First-principles data

Task: estimate the r2SCAN result for Al2Cu [C2/m].
Answer: volume of the conventional unit cell 169.6 Å³ and number of formula units Z 4

Task: estimate the r2SCAN result for B4Pu [P4/mbm].
Answer: conventional cell volume (Z = 4) 204.6 Å³ and volume per atom 10.23 Å³

Task: estimate the LDA result for ordered Al0.75Ga0.25Te [I-42m].
Answer: unit cell volume 406.6 Å³, number of atoms in the cell 16 and volume per atom 25.41 Å³

Q: What does r2SCAN give for HgAl4As4S [R3m]?
A: The unit cell volume (hexagonal axes, 30 atoms) is 700.8 Å³ and the volume per atom is 23.36 Å³.

Q: What does r2SCAN give for DyO4Pa [I41/amd]?
A: The cell volume (24 atoms) is 307.7 Å³.

Task: estimate the LDA result for InCl [Fm-3m].
Answer: cell volume 231.2 Å³ and number of formula units Z 4

Task: estimate the LDA result for CdHgTe2 [P-4m2].
Answer: volume of the conventional unit cell 131.6 Å³, number of atoms in the cell 4 and volume per atom 32.91 Å³

Q: What does PW91 give for GeLuPd [P63mc]?
A: The volume of the conventional unit cell is 115.8 Å³ and the number of formula units Z is 2.

Task: estimate the r2SCAN result for Mo2Y [Fd-3m].
Answer: volume of the unit cell 474.2 Å³ and number of atoms in the cell 24

Q: What does PET-OMat-S (machine-learned potential) give for L12 TaRh3 [Pm-3m]?
A: The volume of the conventional unit cell (4 atoms) is 58.99 Å³ and the volume per atom is 14.75 Å³.

Task: estimate the PBE+D3 result for In3P2As [Cm].
Answer: volume of the conventional unit cell (24 atoms) 650.8 Å³ and volume per atom 27.12 Å³

Q: What does PBEsol give for InAlN2 [R-3m]?
A: The cell volume (hexagonal axes) is 125.2 Å³ and the number of formula units Z is 3.

Q: What does r2SCAN give for Hf2OZr2 [P4/mmm]?
A: The volume of the conventional unit cell is 92.30 Å³, the number of atoms in the cell is 5 and the volume per atom is 18.46 Å³.

Q: What does r2SCAN give for O6SnSrTi2 [Amm2]?
A: The cell volume is 267.2 Å³ and the number of atoms in the cell is 20.

Q: What does CHGNet 0.3.0 (machine-learned potential) give for Pb2HfSnO6 [Pmm2]?
A: The unit-cell volume (10 atoms) is 144.3 Å³ and the volume per atom is 14.43 Å³.

Q: What does r2SCAN give for CdGeLi2S4 [Pmn21]?
A: The unit cell volume (16 atoms) is 341.3 Å³.

Task: estimate the PET-OMat-S (machine-learned potential) result for Ir2CuAl [Fm-3m].
Answer: cell volume V (16 atoms) 215.9 Å³ and volume per atom 13.49 Å³

Q: What does HISS+SOC give for Mg3Pt2Si2Zn [P3m1]?
A: The unit cell volume (8 atoms) is 128.8 Å³.

Task: estimate the MACE-MPA-0 (machine-learned potential) result for CNTaTi [R3m].
Answer: volume of the conventional unit cell (hexagonal axes, 12 atoms) 124.8 Å³

Q: What does vdW-DF-cx give for Cl3HgK [Pm-3m]?
A: The volume of the conventional unit cell is 140.8 Å³ and the number of atoms in the cell is 5.

Task: estimate the PBEsol result for PbSe2 [I4/mcm].
Answer: volume of the unit cell 314.2 Å³ and number of atoms in the cell 12

Q: What does MEAM (force field) give for fcc Ca?
A: The cell volume V is 173.8 Å³, the number of atoms in the cell is 4 and the volume per atom is 43.45 Å³.

Task: estimate the r2SCAN result for Hf3Nb3Sn2 [R-3].
Answer: volume of the conventional unit cell (hexagonal axes, Z = 6) 963.3 Å³

Task: estimate the PET-MAD-S 1.6 (machine-learned potential) result for CdPbSe4Sn2 [Imma].
Answer: unit cell volume 858.8 Å³ and number of formula units Z 4